Calculated properties

PBEsol predicts that orthorhombic Ag$_3$Cu$_3$Pt [#63] (under biaxial strain of -0.5% in the (100) plane) has an atomic volume of 14.1 Å3/atom.

r²SCAN predicts that P in dilute solid solution in Heusler Co$_2$FeSi (remark: it replaces Si) has a dissolution enthalpy under solute-saturated conditions of 0.75 eV, a volume change of 0.2 Å³ per solute atom and an impurity magnetic moment of 0.1 μ_B.

r²SCAN predicts that VPN3 [Amm2] has a shear modulus μ of 81.2 GPa, a tensile modulus of 215 GPa, a Poisson's ratio ν of 0.32, a volumetric mass density of 3.35 g/cm^3, a bulk modulus of 197 GPa and a universal anisotropy factor A$_U$ of 1.7.

r²SCAN gives Cu6GaAl [Pmm2] an E$_f$ of -0.15 eV per atom.

r²SCAN predicts that orthorhombic MgNiSn$_2$ [#63] has an E$_f$ of -0.12 eV per atom.

r2SCAN+rVV10 gives tetragonal ZnGaAlTe$_4$ [#82] an E$_f$ of -0.50 eV per atom.

r2SCAN+rVV10 gives hexagonal W$_3$MoSe$_4$S$_4$ [#187] (at a temperature of 300 K) a median group velocity v$_g$ of the heat carriers in the direction of maximum thermal conductivity of 2.4 km s⁻¹ and a median relaxation time τ of the heat carriers in the direction of maximum thermal conductivity of 56 ps.

r²SCAN predicts that tetragonal Fe$_2$Al$_3$ [#139] has a shear modulus μ of 101 GPa and a tensile modulus of 238 GPa.

r²SCAN gives triclinic K$_2$U$_3$O$_8$(TeO$_3$)$_2$ [#2] a highest longitudinal-optic (LO) polar mode frequency of 907 cm-1.

r²SCAN predicts that orthorhombic Y$_3$Ru$_2$Sn$_7$ [#65] has an EFG V$_{zz}$ (Ru) of -2.15 ×10²¹ V/m², a ruthenium electric field gradient (EFG) asymmetry parameter of 0.03, an absolute value of the nuclear quadrupole coupling constant of ruthenium of 23.9 MHz and a highest pure quadrupole resonance frequency of ruthenium of 7.17 MHz.

r²SCAN gives perovskite Sc$_3$AlN a plasma energy of 3.08 eV, an RMS Fermi velocity of 3.56 ×10⁵ m/s and a ρ$_{0λ}$ product of 18.9 ×10⁻¹⁶ Ω m².

r2SCAN+rVV10 with HSE06 band edges gives a Ta(110)/LaScO$_3$(100) stack an n-SBH of 1.46 eV.

r²SCAN gives YRu2Sb2 [I4/mmm] a resistivity × MFP, worst axis of 26.9 ×10⁻¹⁶ Ω m².

r²SCAN predicts that cubic ScCo$_3$B [#221] has a d$_{NN}$(Co–B) of 1.92 Å and a d$_{NN}$(Sc–Co) of 2.72 Å.

r2SCAN+U predicts that monoclinic SrCo$_2$(HAsO$_4$)(AsO$_4$)(OH)·H$_2$O [#14] has a hull distance of 0.0 meV per atom and a volumetric mass density of 4.29 g/cm^3.

r2SCAN with HSE06 band edges predicts that a lead-site vacancy in rhombohedral PZT 50/50 [#160] (Wyckoff 3a (0, 0, 0), at the chemical potential limit that most favors the defect) (remark: further charges may be stable) has a formation energy with the Fermi level at midgap of 0.17 eV.

r²SCAN gives In2RhNiMg2Li2 [No. 115] a spectral extent of optical hyperbolicity of 0.00 eV and an avg. Im ε$_{inter}$ for λ from 800 to 2500 nm of 20.

r2SCAN+rVV10 predicts that trigonal CsPbScI$_6$ [#149] has an effective mass of electrons of 24.00 mₑ.

r²SCAN gives tetragonal Ba$_2$Pd$_3$AuGa$_4$ [#115] an imaginary part of the interband dielectric function at 3 eV of 5.5 and an imaginary part of the interband dielectric function at 5 eV of 4.6.

LDA predicts that hcp cadmium (uniaxially strained by -1.5% along [11-20]) has a lowest zone-center optical phonon frequency (negative if imaginary) of 41.55 cm-1.

HSE06 gives a defect pair of aluminum replacing silicon and arsenic replacing silicon in 4H-silicon carbide [#186] a M$_{tot}$ (q = 0) of 0 μ_B.

r²SCAN predicts that monoclinic Pd$_4$AgBi [#12] has a Pd 4d orbital occupancy per atom of 9.4, a band center ε_4d − E$_F$ of occupied Pd states of -2.46 eV, an Ag 4d orbital occupancy per atom of 9.8, a band center ε_4d − E$_F$ of occupied Ag states of -4.69 eV, a Bi 6s orbital occupancy per atom of 1.7 and a band center ε_6s − E$_F$ of occupied Bi states of -11.39 eV.

PET-OMAD-S (machine-learned potential) predicts that tetragonal cadmium diarsenide [#98] (uniaxially strained by +0.8% along [001]) has a lowest zone-center optical phonon frequency (negative if imaginary) of 46.50 cm-1.

r2SCAN+rVV10 gives a Pnma LaRhO$_3$(001)/P-4m2 AlInP$_2$(100) [zincblende (110)] junction an ideal work of separation of 2.65 J m⁻², a smallest cross-interface atomic separation of 1.81 Å and an interface dipole barrier of -1.26 eV.